Calculated properties

Crystal & Symmetry & Theory & Result \\
\hline
tetragonal AgGaS2 & - & DFT (LDA) & unit cell volume (Z = 4) 327.6 Å³ \\
SrAu2GeSn & Imm2 & PET-OMat-S (machine-learned potential) & unit cell volume (Z = 2) 240.4 Å³ \\
monoclinic Tl5PaS6 & C2/m, no. 12 & r²SCAN+rVV10 & unit cell volume 638.4 Å³; number of atoms in the cell 24; volume per atom 26.60 Å³ \\
orthorhombic Nb6Mo5Pt & Immm, no. 71 & DFT (r2SCAN) & unit cell volume 399.6 Å³; number of atoms in the cell 24 \\
Ta & Fm-3m & DFT (PBEsol) & unit cell volume (4 atoms) 72.87 Å³ \\
half-Heusler MgCuBi & - & DFT (PBEsol) & unit cell volume 254.2 Å³; number of formula units Z 4; volume per atom 21.18 Å³ \\
tetragonal PuIn2Sb & P4/mmm, no. 123 & DFT (r2SCAN) & unit cell volume (Z = 1) 102.3 Å³ \\
Sc2MgIn & Pmmm & DFT (r2SCAN) & unit cell volume (4 atoms) 90.72 Å³; volume per atom 22.68 Å³ \\
cubic perovskite BaMoO3 & Pm-3m, no. 221 & hybrid DFT (HSE06) & unit cell volume (5 atoms) 64.71 Å³; volume per atom 12.94 Å³ \\
trigonal Ca2SnS3 & P-3m1, no. 164 & hybrid DFT (HSE06) & unit cell volume (Z = 1) 143.4 Å³ \\
rhombohedral Zn5SSe4 & R3m, no. 160 & DFT (PBE) & unit cell volume (hexagonal axes, 30 atoms) 686.9 Å³ \\
triclinic NiMnFeSb2(PO4)6 & P1, no. 1 & r²SCAN+U & unit cell volume (Z = 1) 435.8 Å³ \\
cubic TbN & Fm-3m, no. 225 & DFT (r2SCAN) & unit cell volume 119.8 Å³; number of formula units Z 4 \\
BiAs2Te3 & P-3m1 & vdW-DF-cx & unit cell volume (Z = 2) 347.5 Å³; volume per atom 28.96 Å³ \\
GaAl2P2Sb & Imm2 & mBEEF & unit cell volume 276.6 Å³; number of formula units Z 2 \\
tetragonal SiO2 & I4_1/amd, no. 141 & BKS (force field) & unit cell volume (Z = 4) 98.38 Å³ \\